Calculated properties

Compound	Symmetry	Case	Functional	Result
R-3m Sb2Te2Se(0001) on Fm-3m PbSe(100), fit 2	-	-	r²SCAN+rVV10	ideal work of separation (W_sep) 0.342 J m-2; d_min (film–substrate) 3.54 Å; interfacial dipole 0.0428 eV
MgSc2I6	C2/m	-	r²SCAN+rVV10	geometric thickness of one layer (without vdW radii) 4.08 Å; relaxation strain of the exfoliated layer 0.0 %; bulk interlayer spacing 7.08 Å; d_min (interlayer, atom to atom) 4.16 Å
La8GaSn2	C2/m	-	r2SCAN meta-GGA	volume magnetization μ0M 0.032 T; P(EF) 13 %
Na2PdO3	C2/m	-	r2SCAN meta-GGA	static dielectric constant κ 10.4
Sr5SeS4	C2/m	Se on S's site, site 4i at 0.4 0 0.1	r²SCAN+rVV10 with HSE06 band edges	transition level ε(+1/0) measured from the VBM 0.05 eV; transition level ε(+1/0) measured down from the CBM 3.24 eV
HgZn3S4	P-43m	(310) surface	r²SCAN+rVV10	specific surface energy 0.70 J m-2
Sr3In2P4	Pnnm	C replacing P, on the 4g position, fractional coordinates 0.24, 0.57, 0	r²SCAN+rVV10 with HSE06 band edges	ZPL position for hole capture by a center of charge -1 0.69 eV; lattice relaxation energy for hole capture by the -1 charge state 0.32 eV; average phonon energy ⟨ħω⟩ for hole trapping at a defect of charge -1 24 meV; lower-bound Huang-Rhys factor for capture of a hole by the defect with charge -1 13.3; classical NMP hole-capture barrier (initial charge state -1) 0.11 eV; photoluminescence peak energy for radiative recombination of a valence-band hole with the defect in charge state -1 0.38 eV
Mg3Zn5Ge4	P-43m	-	PET-OMAD-S (machine-learned potential)	volume per atom 18.7 Å³/atom